The (Li_Al + Zn_Al) complex in AlN was studied in r²SCAN, where its pair binding energy (isolated defects minus complex) for (Li_Al–Zn_Al)• formed from Li_Al• + Zn_Al× equals 0.19 eV, its pair binding energy (isolated defects minus complex) for (Li_Al–Zn_Al)× formed from Li_Al× + Zn_Al× equals 0.28 eV, its pair binding energy (isolated defects minus complex) for (Li_Al–Zn_Al)′ formed from Li_Al× + Zn_Al′ equals 0.31 eV, its pair binding energy (isolated defects minus complex) for (Li_Al–Zn_Al)′′ formed from Li_Al′ + Zn_Al′ equals -0.27 eV and its pair binding energy (isolated defects minus complex) for (Li_Al–Zn_Al)′′′ formed from Li_Al′′ + Zn_Al′ equals -1.17 eV. Nb₅SnGe₂ [I4/mcm] was studied in r²SCAN, where its C_abs/V of a small sphere in water (400–700 nm) equals 14 μm²/μm³ and its C_abs/V of a small sphere in water (700–1350 nm) equals 5.3 μm²/μm³. CaHI₂ [C2/m] was studied in r²SCAN shifted to the HSE06 gap + SOC, where its energy at which direct absorption first reaches 1 per micrometre equals 5.16 eV, its calculated E_onset − Eg equals 0.50 eV, its energy at which direct absorption first reaches 10 per micrometre equals 5.30 eV, its coefficient of direct absorption for 589 nm light equals 0.00 per μm and its ideal PCE at 0.5 μm absorber thickness (direct transitions only) equals 0.0 %. Within r²SCAN, Sc₄P₃ [I4̄3d] is found to have a Sc 3d orbital occupancy per atom of 2.0, an EF-referenced center of mass of the occupied Sc 3d partial DOS of -2.48 eV, a P 3p orbital occupancy per atom of 4.0 and an EF-referenced center of mass of the occupied P 3p partial DOS of -3.63 eV. Within r²SCAN, Pd substituting for Au (next to 4 Ag, 2 Au and 6 Zn) in Au5Ag2Zn5 [C2/m] (1 in 15) (remark: doubtful) is found to have a DOS near EF (about ±0.4 eV) of 0.276 states/eV per atom. Within r²SCAN, La3ScAl8 [R3m] is found to have an incompressibility of 74 GPa. BaRh₆Ge₃Si [P6̄m2] was studied in r²SCAN, where its CIE L* equals 79, its a* value equals 0.00, its CIELAB b* (+ yellow, − blue) equals 6 and its CIELAB chroma C* equals 6. Within r²SCAN+rVV10, the orthorhombic AuSn₄(010)/tetragonal InGaSb₂(100) [zincblende (110)] interface (remark: this method failed a lab check: work of separation) is found to have a work per unit area to separate the interface into two free surfaces of 0.62 J/m2. Ba₂Mg₂B₂TeO₁₀ [Cmce] (at 600 K) was studied in r²SCAN, where its median mean free path (MFP) of heat-conducting phonons equals 4.2 nm, its median vg (heat carriers) equals 2.8 km/s and its thermal-conductivity-weighted median phonon lifetime equals 1.8 ps. Within r²SCAN, alpha-HfW₂O₈ is found to have a NLO coefficient d_powder of 0.42 pm/V, a largest nonlinear optical coefficient d with fundamental and second harmonic polarised in the same direction of 0.58 pm/V, an index of refraction (n) of 1.819 and a Miller's ratio of 0.034 pm/V. Within r²SCAN+rVV10, Ag₂In₂GeSe₆ [Cc] is found to have a C46 of -4.0 GPa. CoRh₂O₄ [P2₁/m] was studied in r²SCAN+U, where its volume equals 10.4 Å³/atom. Within r²SCAN, LiGaSeS [Cc] is found to have a shear modulus G of 21.8 GPa, a tensile modulus of 56.1 GPa, a Poisson's ratio of 0.29, a D_calc of 3.61 g/cm³, a B of 43.6 GPa and a universal anisotropic index of 1.2. MgHf₂CoIr₂Al₂ [P4̄m2] was studied in r²SCAN, where its principal EFG component Vzz at the Co site equals 0.49 ×10²¹ V/m², its cobalt electric field gradient (EFG) asymmetry parameter equals 0.00, its Co quadrupolar coupling constant CQ (absolute value) equals 5.02 MHz and its highest Co NQR frequency equals 1.08 MHz. Within HSE12, Pd_Cu (site 2 of 4) in SrCa₃Cu₄ [P3m1] (1 in 16) is found to have a DOS near EF (about ±0.4 eV) of 0.475 states/eV per atom. Within r²SCAN, perovskite NaZnF₃ (at 300 K) is found to have a cubic-to-harmonic force ratio in percent at classical thermal displacements of 25, a percentage share of four-phonon interactions in the scattering of heat-conducting phonons of 22 and a percentage contribution of tunneling to thermal conductivity of 34. Within HSE, v_O in MgO₂ [Pa3̄] is found to have an E(0/-) - E_VBM of 3.54 eV, an E_CBM - E(0/-) of 2.82 eV, an E(-/2-) - E_VBM of 4.22 eV and an E_CBM - E(-/2-) of 2.13 eV. Measurements on CaCO3 (Pnma) find a density of 2.947 g/cm³ (aragonite, pure). Measurements on CaCO3 (R-3c) find a cohesive energy of 2849.3 kJ/mol (298 K, standard enthalpy of atomisation). aragonite (CaCO₃) was studied in r²SCAN, where its D_calc equals 2.97 g/cm³, its formation energy with respect to competing phases equals -223 meV/atom and its cohesive energy equals 6.08 eV/atom. La₂AuAl₆Si₄ [R3̄m] was studied in r²SCAN, where its bare Drude plasma energy equals 3.76 eV, its smallest principal value of unscreened ħω_p equals 1.59 eV, its position of the lowest plasmon resonance equals 14.49 eV, its solar-weighted absorptance of an optically thick sample equals 51 %, its fraction of daylight transmitted by a 10-nm-thick film equals 25 % and its width of the hyperbolic region equals 0.17 eV. Within r²SCAN, BaMg₅In₇ [Imm2] is found to have a partial DOS of Ba 5d states at EF per eV and Ba atom of 0.46, a partial DOS of In 5s states at EF per eV and In atom of 0.12 and a partial DOS of In 5p states at EF per eV and In atom of 0.38. Y2GaGe [Amm2] was studied in r²SCAN, where its fractional change in magnetic moment per fractional change in volume equals -0.46 and its B equals 79.7 GPa. Rb2CuBr2Cl4 [I4/mmm] was studied in r²SCAN+rVV10, where its net magnetization equals 0.00 μB/atom. Within r²SCAN+U+rVV10, NaTl3Fe2Cl8 [C2] is found to have a Néel temperature of 4.1 K, a mean-field ordering temperature of 8.0 K, a TCW of -9.9 K, a magnon bandwidth of 1.1 meV, a maximum magnon propagation speed of 0.64 km/s and a minimum spin-wave velocity of 0.17 km/s. Within r²SCAN+rVV10 shifted to the HSE06 gap, Bi(HSeO₃)(SeO₃) [Cc] is found to have an energy at which direct absorption first reaches 1 per micrometre of 5.04 eV, a calculated E_onset − Eg of 0.16 eV, an energy at which direct absorption first reaches 10 per micrometre of 5.30 eV, a coefficient of direct absorption for 589 nm light of 0.00 per μm and an ideal PCE at 0.5 μm absorber thickness (direct transitions only) of 0.0 %.